Simulation summary

At the r2SCAN with HSE06 band edges level, substitutional F on the O site in O12 Te1 Y6 (space group R-3) (Wyckoff position 18f (0.03, 0.22, 0.4), at the chemical potential limit most favorable to the defect) shows an E_form at the VBM (q = +1) of -2.27 eV. According to r2SCAN with HSE06 band edges, substitutional Pr on the Mg site in magnesium monosulfide (space group F-43m) (at the allowed chemical potentials that minimize its formation energy) (remark: further charges may be stable) has an E_form at the VBM (q = +1) of -1.64 eV, an E_form at the VBM (q = 0) of 1.94 eV and an E_form at the VBM (q = -1) of 7.16 eV. According to r2SCAN with HSE06 band edges, a vacant Dy site in double perovskite Sr2DyNbO6 (at the allowed chemical potentials that minimize its formation energy) has an E_form at the VBM (q = +1) of 2.86 eV, an E_form at the VBM (q = 0) of 4.47 eV and an E_form at the VBM (q = -3) of 8.88 eV. According to r2SCAN+rVV10 with HSE06 band edges, a vacant Cu site in Al1 Cu1 Hg2 Se4 (space group I-4) (at the allowed chemical potentials that minimize its formation energy) has an E_form at the VBM (q = 0) of 0.64 eV and an E_form at the VBM (q = -1) of 0.67 eV. At the r2SCAN+rVV10 with HSE06 band edges level, antisite Se on the Al sublattice in dialuminum triselenide (space group Cc) (Wyckoff position 4a at (0.03, 0.25, 0.5), chemical potentials most favourable to the defect) shows an E_form at the VBM (q = +3) of 0.62 eV, an E_form at the VBM (q = +1) of 0.78 eV, an E_form at the VBM (q = 0) of 1.31 eV, an E_form at the VBM (q = -1) of 2.35 eV, an E_form at the VBM (q = -2) of 4.37 eV and an E_form at the VBM (q = -3) of 6.68 eV. At the r2SCAN with HSE06 band edges level, a vacant Se site in Mo2 Ru1 Se4 (space group P-1) (2i site at (0.28, 0.79, 0.78), under the growth conditions most favorable for the defect) shows an E_form at the VBM (q = +1) of 1.73 eV and an E_form at the VBM (q = 0) of 1.69 eV. At the r2SCAN with HSE06 band edges level, substitutional Tl on the Pb site in marrite (AgPbAsS3) (at the allowed chemical potentials that minimize its formation energy) shows an E_form at the VBM (q = +1) of 0.34 eV, an E_form at the VBM (q = 0) of 0.66 eV and an E_form at the VBM (q = -1) of 1.01 eV. According to r2SCAN+rVV10 with HSE06 band edges, a vacant Sr site in ordered Sr0.5Ca0.5Se (space group P4/nmm) (at the allowed chemical potentials that minimize its formation energy) has an E_form at the VBM (q = +2) of 1.84 eV, an E_form at the VBM (q = -1) of 2.99 eV and an E_form at the VBM (q = -2) of 3.99 eV. According to r2SCAN with HSE06 band edges, substitutional Te on the Sb site in Hf2 Pt4 Sb4 Zr1 (space group I-42m) (4c position, (x, y, z) = (0, 0.5, 0), growth chemical potentials minimizing the defect's E_form) (remark: further charges may be stable) has an E_form at the VBM (q = +1) of -0.11 eV and an E_form at the VBM (q = 0) of 1.33 eV. At the r2SCAN+rVV10 with HSE06 band edges level, a vacant Te site in Cd1 Cu2 Ge1 Te4 (space group I-42m) (at the allowed chemical potentials that minimize its formation energy) (remark: further charges may be stable) shows an E_form at the VBM (q = 0) of 1.82 eV. According to r2SCAN+rVV10 with HSE06 band edges, substitutional Br on the Se site in Ag1 Ga1 P2 Se6 (space group P-31c) (at the allowed chemical potentials that minimize its formation energy) has an E_form at the VBM (q = +1) of 0.51 eV. According to r2SCAN with HSE06 band edges, a vacant Al site in ordered CuAlSe1.5S0.5 (space group C2) (at the allowed chemical potentials that minimize its formation energy) has an E_form at the VBM (q = -3) of 5.23 eV. According to r2SCAN+rVV10 with HSE06 band edges, substitutional O on the P site in ordered RbZnAs0.5P0.5 (space group P-6m2) (at the allowed chemical potentials that minimize its formation energy) (remark: further charges may be stable) has an E_form at the VBM (q = +1) of 2.15 eV and an E_form at the VBM (q = -1) of 4.50 eV. According to r2SCAN with HSE06 band edges, Al on Mg's site in Mg3ZnS4 (space group P-43m) (in the growth that favours it most) has an E_form at the VBM (q = +1) of -2.67 eV, an E_form at the VBM (q = 0) of 1.35 eV and an E_form at the VBM (q = -1) of 5.64 eV. According to r2SCAN with HSE06 band edges, a native O interstitial in Al2 O7 Si2 (space group C2/c) (at the allowed chemical potentials that minimize its formation energy) has an E_form at the VBM (q = +1) of 1.53 eV, an E_form at the VBM (q = 0) of 3.24 eV, an E_form at the VBM (q = -1) of 6.31 eV and an E_form at the VBM (q = -2) of 10.22 eV. At the r2SCAN with HSE06 band edges level, substitutional Mg on the Al site in defect chalcopyrite HgAl2Se4 (2c position, (x, y, z) = (0, 0.5, 0.25), growth chemical potentials minimizing the defect's E_form) shows an E_form at the VBM (q = +3) of 0.96 eV, an E_form at the VBM (q = +1) of 1.36 eV, an E_form at the VBM (q = 0) of 1.17 eV and an E_form at the VBM (q = -1) of 1.83 eV. At the r2SCAN with HSE06 band edges level, substitutional C on the O site in Mo4 O15 Y2 (space group P21/c) (4e (0.26, 0.64, 0.38), under optimal growth conditions for forming this defect) (remark: further charges may be stable) shows an E_form at the VBM (q = +4) of -3.95 eV, an E_form at the VBM (q = +3) of -1.58 eV, an E_form at the VBM (q = +2) of 0.52 eV, an E_form at the VBM (q = +1) of 3.35 eV, an E_form at the VBM (q = 0) of 6.57 eV and an E_form at the VBM (q = -1) of 10.49 eV. According to r2SCAN with HSE06 band edges, substitutional C on the O site in tin(II) tetraborate (space group Pmn21) (4b site (0.22, 0.87, 0.27), under growth conditions most favorable to the defect) (remark: further charges may be stable) has an E_form at the VBM (q = 0) of 4.86 eV, an E_form at the VBM (q = -1) of 5.86 eV and an E_form at the VBM (q = -2) of 8.22 eV. According to r2SCAN with HSE06 band edges, Tb on Sr's site in Sr3W2O9 (space group C2/c) (site 4e at 0 0.24 0.25, in the growth that favours it most) (remark: further charges may be stable) has an E_form at the VBM (q = +1) of -2.61 eV and an E_form at the VBM (q = 0) of 0.96 eV. According to r2SCAN with HSE06 band edges, Mg on Sc's site in 2H-CuScO2 (space group P63/mmc) (in the growth that favours it most) (remark: further charges may be stable) has an E_form at the VBM (q = -1) of 1.18 eV. According to r2SCAN with HSE06 band edges, substitutional Zr on the La site in La3 O6 Y1 (space group Ia-3) (at the allowed chemical potentials that minimize its formation energy) (remark: further charges may be stable) has an E_form at the VBM (q = +1) of -3.51 eV and an E_form at the VBM (q = -1) of 5.58 eV. At the r2SCAN+rVV10 with HSE06 band edges level, antisite Mg on the Zn sublattice in ordered Mg0.5Zn0.5Se (space group I-42d) (at the allowed chemical potentials that minimize its formation energy) shows an E_form at the VBM (q = 0) of 0.02 eV. According to r2SCAN with HSE06 band edges, substitutional Tb on the Ba site in barium magnesium niobium oxide (space group P-3m1) (Wyckoff position 1a at (0, 0, 0), chemical potentials most favourable to the defect) (remark: further charges may be stable) has an E_form at the VBM (q = +1) of -2.51 eV. At the r2SCAN+rVV10 with HSE06 band edges level, Te vacancy in Bi4Te3S3 (space group R3m) (site 3a at 0 0 0.19, in the growth that favours it most) (remark: further charges may be stable) shows an E_form at the VBM (q = +2) of -0.26 eV, an E_form at the VBM (q = +1) of 0.47 eV and an E_form at the VBM (q = 0) of 1.19 eV.